Calculated properties

F-43m ZnSe(110) on Fm-3m Na2Te(110) was studied in r²SCAN+rVV10 with HSE06 band edges, where its valence band offset ΔEv (positive if lower in the substrate) equals 0.0809 eV and its conduction band offset ΔEc (positive if lower in the substrate) equals -0.297 eV.
a Ge(110)/ZnSnP2(110) junction was studied in r²SCAN+rVV10 with HSE06 band edges (remark: not checked against measurements), where its valence band offset ΔEv (positive if lower in the substrate) equals 0.91 eV and its conduction band offset ΔEc (positive if lower in the substrate) equals -0.14 eV.
a CaTiO3(100)/GdAlO3(100) junction, fit 2 was studied in r²SCAN+rVV10 with HSE06 band edges (remark: 4f levels left out), where its valence band offset ΔEv (positive if lower in the substrate) equals -0.195 eV and its conduction band offset ΔEc (positive if lower in the substrate) equals -3.10 eV.
Within r²SCAN+rVV10 with HSE06 band edges, a Sr2TiO4(001)/HfSe3(001) junction is found to have a valence band offset ΔEv (positive if lower in the substrate) of 0.240 eV and a conduction band offset ΔEc (positive if lower in the substrate) of 2.95 eV.
F-43m ScNiSb(100) on Pbam PbZrO3(001) was studied in r²SCAN+rVV10 with HSE06 band edges, where its valence band offset ΔEv (positive if lower in the substrate) equals 3.47 eV and its conduction band offset ΔEc (positive if lower in the substrate) equals 0.297 eV.
a SrCaSi(100)/cubic CdSe(110) junction was studied in r²SCAN+rVV10 with HSE06 band edges, where its valence band offset ΔEv (positive if lower in the substrate) equals 1.66 eV and its conduction band offset ΔEc (positive if lower in the substrate) equals 1.12 eV.
Within r²SCAN+rVV10 with HSE06 band edges, a PtS(001)/Ag2O(100) junction is found to have a valence band offset ΔEv (positive if lower in the substrate) of 0.221 eV and a conduction band offset ΔEc (positive if lower in the substrate) of 0.757 eV.
Within r²SCAN+rVV10 with HSE06 band edges, a CuGaO2(01-12)/PbZrO3(001) junction is found to have a valence band offset ΔEv (positive if lower in the substrate) of 1.48 eV and a conduction band offset ΔEc (positive if lower in the substrate) of 0.383 eV.
a CuAlSe2(110)/MgSiAs2(110) junction was studied in r²SCAN+rVV10 with HSE06 band edges (remark: this method missed its lab check), where its valence band offset ΔEv (positive if lower in the substrate) equals -0.22 eV and its conduction band offset ΔEc (positive if lower in the substrate) equals 0.33 eV.
Within r²SCAN+rVV10, F-43m AlAs(110) on F-43m CuBr(110) (remark: not checked against measurements) is found to have a valence band offset ΔEv (positive if lower in the substrate) of -0.29 eV and a conduction band offset ΔEc (positive if lower in the substrate) of 0.52 eV.
a Ba3Nb2O8(0001)/4H SiC(10-10) junction, fit 3 was studied in r²SCAN+rVV10 with HSE06 band edges, where its valence band offset ΔEv (positive if lower in the substrate) equals -3.01 eV and its conduction band offset ΔEc (positive if lower in the substrate) equals 0.0428 eV.
Within r²SCAN+rVV10 with HSE06 band edges, F-43m CdTe(111)B on P63/mmc MoS2(0001) is found to have a valence band offset ΔEv (positive if lower in the substrate) of 0.63 eV and a conduction band offset ΔEc (positive if lower in the substrate) of 0.48 eV.